Simulation summary

* Ga₂InN₂Sb [P3m1]: DFT-LDA volume of the conventional unit cell 104.6 Å³, number of formula units Z 1, volume per atom 17.43 Å³
* W₂MoS₂Se₄ [P3m1]: GFN1-xTB (tight binding) (remark: doubtful: it relaxed to a cell whose proportions differ from the given one's by over 8%) conventional cell volume (9 atoms) 169.2 Å³
* Y₃PdHg₂ [P3̄m1]: DFT-LDA unit-cell volume (6 atoms) 135.6 Å³
* MnS [I4̄m2]: SevenNet-0 (machine-learned potential) (remark: doubtful) unit-cell volume 90.21 Å³, number of formula units Z 2, volume per atom 22.55 Å³
* Ca₂GeP₂ [Cmc2₁]: HSE unit cell volume 450.5 Å³, number of formula units Z 4, volume per atom 22.53 Å³
* Ba₃Tm₂O₆ [R3̄m]: r²SCAN cell volume V (hexagonal axes, Z = 3) 636.2 Å³
* PbHfO4 [Cmmm]: r²SCAN cell volume V (Z = 2) 159.6 Å³
* HfMn2P2 [I4/mmm]: GGA-PBEsol cell volume V (10 atoms) 127.4 Å³
* Ca₂Au₁₀AlGa [P4̄m2]: r²SCAN cell volume V 266.6 Å³, number of atoms in the cell 14
* HgZn₃Si₂₁P₃ [P3̄m1]: r2SCAN+rVV10 unit cell volume (56 atoms) 1144 Å³, volume per atom 20.43 Å³
* Pd₅PtB₄ [C2]: HSE conventional cell volume 238.9 Å³, number of atoms in the cell 20
* La2Co3O9 [P-3m1]: r²SCAN unit-cell volume 159.6 Å³, number of formula units Z 1
* LiCo₃Ga₄ [Im3̄m]: r2SCAN+rVV10 unit-cell volume 189.3 Å³, number of formula units Z 2
* CsNaLiTaS4 [I-4]: vdW-DF3-opt2 cell volume (Z = 2) 433.7 Å³
* PdPtAuCu₂ [Cm]: rev-vdW-DF2 volume of the conventional unit cell (10 atoms) 145.5 Å³
* HfZr₆Zn₅ [Immm]: r²SCAN unit cell volume 458.6 Å³, number of formula units Z 2
* CoAlGe [P4/nmm]: r²SCAN unit cell volume (6 atoms) 84.39 Å³
* SrZn₃O₄ [P2₁]: r²SCAN cell volume (32 atoms) 432.3 Å³, volume per atom 13.51 Å³
* plattnerite (PbO₂): MACE-MPA-0 (machine-learned potential) volume of the unit cell 89.19 Å³, number of formula units Z 2, volume per atom 14.87 Å³
* Ag₇Cu₃ [P4mm]: EAM (force field) conventional cell volume 157.5 Å³, number of formula units Z 1
* Ba₂MgCd₃Sb₄ [P3m1]: GGA-PBE cell volume V (10 atoms) 331.8 Å³
* Na₄LiF₅ [I4/mmm]: GGA-PBE conventional cell volume (20 atoms) 244.4 Å³
* Ti₇Ta₅Pd₁₆ [Pmmm]: r²SCAN unit cell volume 439.3 Å³, number of formula units Z 1
* CoPt2Cu [I-4m2]: EAM (force field) volume of the conventional unit cell (8 atoms) 102.8 Å³
* Te₄O₉ [R3̄]: r2SCAN+D4 volume of the conventional unit cell (hexagonal axes, Z = 6) 1101 Å³
* YNiSn3 [Pbcm]: r²SCAN unit cell volume (Z = 4) 451.4 Å³
* YZrN2 [R-3m]: r2SCAN+D3(BJ)+SOC volume of the unit cell (hexagonal axes, 12 atoms) 156.2 Å³
* Hf₂V₂N₃ [I4/mmm]: MACE-MPA-0 (machine-learned potential) unit cell volume (14 atoms) 164.1 Å³
* SnSi₃ [P4̄m2]: DFT-LDA unit cell volume 92.07 Å³, number of atoms in the cell 4
* Au₅As [P4/mmm]: r²SCAN volume of the conventional unit cell 107.3 Å³, number of atoms in the cell 6
* SrCa₆O(PO₄)₄ [R3̄m]: r²SCAN unit cell volume (hexagonal axes) 1075 Å³, number of atoms in the cell 84, volume per atom 12.80 Å³
* CoCu [P63/mmc]: EAM (force field) unit cell volume (4 atoms) 45.56 Å³